DFT results

* ThBi2Ba3O9 [Cc, #9], without spin polarization: DFT-r2SCAN density 7.75 g/cm^3, cohesive energy of the solid 5.35 eV atom⁻¹